{"compound": "CaBiF6", "space_group": "#84", "method": "DFT-PBEsol", "cell volume (Z = 2) [Å³]": 220.3, "volume per atom [Å³]": 13.77}